| formula | space group | system | theory | remark | result |
|---|---|---|---|---|---|
| AgInSSe | I212121 | holes | r2SCAN with spin–orbit coupling | The undoped crystal's own electrons and holes change the coefficient by 10 μV/K or more up to 10¹⁸ per cm³ at 600 K and up to 10¹⁹ at 900 K, and the second set's often at heavier doping and lower temperature too. Those values, of which some even have their sign reversed, hang on the gap, and on giving electrons and holes the same relaxation time. r2SCAN usually makes a gap too narrow. HSE06 gives these bands a gap of 1.23 eV | absolute Seebeck coefficient S(T = 900 K) at doping level N = 1e+18 cm⁻³ -79 μV/K; absolute Seebeck coefficient S(T = 900 K) at doping level N = 1e+19 cm⁻³ 483 μV/K; absolute Seebeck coefficient S(T = 900 K) at doping level N = 1e+20 cm⁻³ 327 μV/K; absolute Seebeck coefficient S(T = 900 K) at doping level N = 1e+21 cm⁻³ 162 μV/K |
| In6MoO12 | R-3 | holes | HSE06 with spin–orbit coupling | The holes are so heavy that they may hop rather than move in bands, which the calculation assumes | absolute Seebeck coefficient S(T = 900 K) at doping level N = 1e+18 cm⁻³ 916 μV/K; absolute Seebeck coefficient S(T = 900 K) at doping level N = 1e+19 cm⁻³ 718 μV/K; absolute Seebeck coefficient S(T = 900 K) at doping level N = 1e+20 cm⁻³ 520 μV/K; absolute Seebeck coefficient S(T = 900 K) at doping level N = 1e+21 cm⁻³ 323 μV/K |
| PbSbF7 | P-1 | electrons | r2SCAN with spin–orbit coupling | - | absolute Seebeck coefficient S(T = 900 K) at doping level N = 1e+18 cm⁻³ -672 μV/K; absolute Seebeck coefficient S(T = 900 K) at doping level N = 1e+19 cm⁻³ -474 μV/K; absolute Seebeck coefficient S(T = 900 K) at doping level N = 1e+20 cm⁻³ -278 μV/K; absolute Seebeck coefficient S(T = 900 K) at doping level N = 1e+21 cm⁻³ -96 μV/K |
| Ba3Si2P4 | C2/c | electrons | HSE06 with spin–orbit coupling | - | absolute Seebeck coefficient S(T = 900 K) at doping level N = 1e+18 cm⁻³ -605 μV/K; absolute Seebeck coefficient S(T = 900 K) at doping level N = 1e+19 cm⁻³ -410 μV/K; absolute Seebeck coefficient S(T = 900 K) at doping level N = 1e+20 cm⁻³ -228 μV/K; absolute Seebeck coefficient S(T = 900 K) at doping level N = 1e+21 cm⁻³ -85 μV/K |
| Ba2OBr2 | Ibam | electrons | r2SCAN with spin–orbit coupling | - | absolute Seebeck coefficient S(T = 900 K) at doping level N = 1e+18 cm⁻³ -572 μV/K; absolute Seebeck coefficient S(T = 900 K) at doping level N = 1e+19 cm⁻³ -375 μV/K; absolute Seebeck coefficient S(T = 900 K) at doping level N = 1e+20 cm⁻³ -188 μV/K |
| AgNbO8P2 | C2/m | mobile electrons | HSE06 with spin–orbit coupling | - | absolute Seebeck coefficient S(T = 900 K) at doping level N = 1e+18 cm⁻³ -760 μV/K; absolute Seebeck coefficient S(T = 900 K) at doping level N = 1e+19 cm⁻³ -562 μV/K; absolute Seebeck coefficient S(T = 900 K) at doping level N = 1e+20 cm⁻³ -365 μV/K; absolute Seebeck coefficient S(T = 900 K) at doping level N = 1e+21 cm⁻³ -173 μV/K |
| Cu2O2SeTeY2 | P4mm | mobile electrons | r2SCAN with spin–orbit coupling | - | absolute Seebeck coefficient S(T = 900 K) at doping level N = 1e+18 cm⁻³ -602 μV/K; absolute Seebeck coefficient S(T = 900 K) at doping level N = 1e+19 cm⁻³ -408 μV/K; absolute Seebeck coefficient S(T = 900 K) at doping level N = 1e+20 cm⁻³ -248 μV/K; absolute Seebeck coefficient S(T = 900 K) at doping level N = 1e+21 cm⁻³ -155 μV/K |
| 2H-MoSe2 | P63/mmc | mobile electrons | HSE06 with spin–orbit coupling | - | absolute Seebeck coefficient S(T = 900 K) at doping level N = 1e+18 cm⁻³ -746 μV/K; absolute Seebeck coefficient S(T = 900 K) at doping level N = 1e+19 cm⁻³ -549 μV/K; absolute Seebeck coefficient S(T = 900 K) at doping level N = 1e+20 cm⁻³ -353 μV/K; absolute Seebeck coefficient S(T = 900 K) at doping level N = 1e+21 cm⁻³ -170 μV/K |